- sinoite (N2OSi2), oxygen–vacancy defect pair (O_{N}–V_{N}): PBE0 (remark: v_N can rearrange into a lower defect) E_bind (energy cost of separating the pair) for (O_{N}-V_{N})⁺² from O_{N}⁺¹ + V_{N}⁺¹ -0.46 eV, E_bind (energy cost of separating the pair) for (O_{N}-V_{N})⁰ from O_{N}⁺¹ + V_{N}⁻¹ 2.22 eV, E_bind (energy cost of separating the pair) for (O_{N}-V_{N})⁻¹ from O_{N}⁰ + V_{N}⁻¹ 1.62 eV, E_bind (energy cost of separating the pair) for (O_{N}-V_{N})⁻² from O_{N}⁻¹ + V_{N}⁻¹ 0.55 eV